[r²SCAN] Ti2PtSiGe in Cmmm (remark: doubtful: the average over energy may be far from the value at the Fermi level itself, and can even change the other way): density of states within about 0.4 eV of the Fermi level = 0.600 states/eV per atom
[r²SCAN] cubic Fe6NiGaN2 in #225: interband ε2 (3 eV) = 14, interband ε2 (5 eV) = 10
[HSE06 with spin–orbit coupling] tetragonal LaInOSe2 in #129, hole transport: Seebeck coefficient at 600 K (doping 1e+18 per cm³) = 575 μV/K, Seebeck coefficient at 600 K (doping 1e+19 per cm³) = 379 μV/K, Seebeck coefficient at 600 K (doping 1e+20 per cm³) = 200 μV/K, Seebeck coefficient at 600 K (doping 1e+21 per cm³) = 96 μV/K
[r2SCAN with spin–orbit coupling] ZnBeS2 in I-42d, electrons: highest power factor over relaxation time (300 K) = 7.2 ×10¹⁰ W/(m K² s), highest power factor over relaxation time (600 K) = 24 ×10¹⁰ W/(m K² s), highest power factor over relaxation time (900 K) = 44 ×10¹⁰ W/(m K² s)
[r²SCAN] orthorhombic Lu2W3O12: mean electron mass = 1.80 electron masses
[r²SCAN] triclinic BaCu(SO4)2 in #2: elastic constant (C44) = 29.5 GPa, elastic constant (C55) = 37.8 GPa, elastic constant (C66) = 37.7 GPa, elastic constant (C14) = -13.8 GPa, elastic constant (C15) = -2.3 GPa, elastic constant (C16) = 4.0 GPa
[SevenNet-0 (machine-learned potential)] tetragonal Sr2AlO3H in #107: lowest optical phonon at the zone centre (negative if imaginary) = 107.4 cm⁻¹
[r²SCAN] trigonal Hf2Ni6Ga in #164: interband ε2 (0.5 eV) = 82, interband ε2 (0.75 eV) = 52, interband ε2 (1 eV) = 39, interband ε2 (1.25 eV) = 33, interband ε2 (1.5 eV) = 32, interband ε2 (2 eV) = 24